Calculated properties

Compound & Symmetry & Method & Remark & Result & experimental value \\
\hline
SrVSi2O6 & C2/c & r²SCAN+U & - & energy above the ground-state hull 0.0 meV per atom; ρ$_{calc}$ 4.07 g/cm3 & - \\
monoclinic Pb$_{10}$O$_4$(BO$_3$)$_3$I$_3$ & Cc & r2SCAN & - & energy above the ground-state hull 4 meV per atom; atomization energy per atom 4.60 eV per atom; ρ$_{calc}$ 7.48 g/cm3; heat of formation with spin-orbit effects included -1.492 eV per atom & - \\
orthorhombic Cs$_2$CrS$_3$ & Cmce & r²SCAN+rVV10 & - & energy above the ground-state hull 61 meV per atom; atomization energy per atom 3.59 eV per atom; ρ$_{calc}$ 3.52 g/cm3 & - \\
monoclinic C$_{12}$H$_4$Br$_4$O$_2$ & P2$_1$/c & r²SCAN+rVV10 & - & energy above the ground-state hull 312 meV per atom; atomization energy per atom 5.16 eV per atom; ρ$_{calc}$ 2.65 g/cm3 & - \\
monoclinic Ta$_2$Si$_2$O$_8$(SO$_4$) & Cc & r2SCAN & - & energy above the ground-state hull 0.0 meV per atom; atomization energy per atom 6.31 eV per atom; ρ$_{calc}$ 4.26 g/cm3; heat of formation with spin-orbit effects included -2.647 eV per atom & - \\
monoclinic C$_9$H$_7$AgBF$_4$N$_7$ & P2$_1$/m & r²SCAN+rVV10 & - & energy above the ground-state hull 246 meV per atom; atomization energy per atom 5.04 eV per atom; ρ$_{calc}$ 2.26 g/cm3 & - \\
hexagonal Cs$_3$ReCl$_8$ & P6$_3$mc & r²SCAN+rVV10 & - & energy above the ground-state hull 83 meV per atom; atomization energy per atom 3.36 eV per atom; ρ$_{calc}$ 3.78 g/cm3; heat of formation with spin-orbit effects included -1.618 eV per atom & - \\
triclinic C$_{10}$H$_{10}$Cl$_2$N$_2$ & P$\bar{1}$ & r²SCAN+rVV10 & - & energy above the ground-state hull 287 meV per atom; atomization energy per atom 4.79 eV per atom; ρ$_{calc}$ 1.50 g/cm3 & - \\
rhombohedral K$_4$NiBr$_6$ & R$\bar{3}$c & r²SCAN+U+rVV10 & - & energy above the ground-state hull 10 meV per atom; ρ$_{calc}$ 3.40 g/cm3 & - \\
trigonal CaGeF$_6$ & P312 & r2SCAN & - & energy above the ground-state hull 7 meV per atom; atomization energy per atom 4.70 eV per atom; ρ$_{calc}$ 3.47 g/cm3 & - \\
trigonal NaAgCdSe$_2$ & P3m1 & r²SCAN+rVV10 & - & energy above the ground-state hull 13 meV per atom; atomization energy per atom 2.92 eV per atom; ρ$_{calc}$ 5.66 g/cm3 & - \\
phase II sodium sulfate & - & r2SCAN & - & energy above the ground-state hull 6 meV per atom; atomization energy per atom 4.32 eV per atom; ρ$_{calc}$ 2.73 g/cm3 & Na2SO4 (Fddd): cohesive energy = 2877.2 kJ/mol (298 K); Na2SO4 (orthorhombic, Fddd): density = 2.663 g/cm³ \\
monoclinic ZnGeN$_2$ (zinc germanium nitride) & P2$_1$/c & r2SCAN & - & energy above the ground-state hull 81 meV per atom; atomization energy per atom 3.99 eV per atom; ρ$_{calc}$ 5.77 g/cm3 & - \\
RbMgUCl6 & P-31c & r²SCAN+U & - & energy above the ground-state hull 41 meV per atom; ρ$_{calc}$ 3.14 g/cm3 & - \\
trigonal Y$_2$Sc$_4$S$_9$ & P$\bar{3}$c1 & r2SCAN & - & energy above the ground-state hull 52 meV per atom; atomization energy per atom 5.62 eV per atom; ρ$_{calc}$ 3.17 g/cm3 & - \\
monoclinic Li$_3$NdHo$_2$Te$_6$ & C2/m & r²SCAN+rVV10 & 4f levels left out & energy above the ground-state hull 3 meV per atom; ρ$_{calc}$ 6.07 g/cm3; heat of formation with spin-orbit effects included -1.505 eV per atom & - \\